Calculated properties

| compound | space group | theory | remark | optical absorption edge at 1 μm⁻¹ (direct transitions only) [eV] | theoretical optical absorption onset relative to E_g [eV] | optical absorption edge at 10 μm⁻¹ (direct transitions only) [eV] | direct contribution to the absorption coefficient at 589 nm [per μm] | photovoltaic efficiency limit of a 0.5 μm film from direct optical transitions [%] |
|---|---|---|---|---|---|---|---|---|
| CuMnTe4O10 | P42/nbc | r²SCAN+U shifted to the HSE06 gap | - | 3.37 | 0.04 | 3.92 | 0.00 | 1.5 |
| MoO3-II | P21/m | r²SCAN+rVV10 shifted to the HSE06 gap | - | 4.23 | 0.94 | 4.43 | 0.00 | 0.0 |
| KNaSO4 | P-3m1 | r²SCAN shifted to the HSE06 gap | - | 8.84 | 1.65 | 9.25 | 0.00 | 0.0 |
| CsBe4(BO3)3 | Pnma | r²SCAN shifted to the HSE06 gap | - | 7.71 | 0.49 | 8.69 | 0.00 | 0.0 |
| C10H11BrO3 | Cc | r²SCAN+rVV10 shifted to the HSE06 gap | - | 4.86 | 0.02 | 4.90 | 0.00 | 0.0 |
| CsB7O10(OH)2 | C2/c | r²SCAN shifted to the HSE06 gap | - | 8.11 | 0.41 | 8.41 | 0.00 | 0.0 |
| Cs3Er2I9 | P63/mmc | r²SCAN+rVV10 shifted to the HSE06 gap | 4f levels left out | 3.83 | 0.29 | 4.25 | 0.00 | 0.3 |
| C9H15ClN2O3 | P21 | r²SCAN+rVV10 shifted to the HSE06 gap | - | 4.65 | 0.00 | 5.32 | 0.00 | 0.0 |
| Na2HgPdF8 | P2/m | r²SCAN shifted to the HSE06 gap | - | 4.08 | 0.34 | 5.80 | 0.00 | 0.0 |
| NaNF | P21/c | r²SCAN shifted to the HSE06 gap | - | 6.57 | 0.27 | 6.86 | 0.00 | 0.0 |
| Na4LaCe3S8 | R-3m | r²SCAN shifted to the HSE06 gap | - | 3.02 | 0.04 | 5.34 | 0.00 | 3.8 |
| Cs2Pb2Ti2O7 | P-3m1 | r²SCAN shifted to the HSE06 gap | - | 4.70 | 0.28 | 4.76 | 0.00 | 0.0 |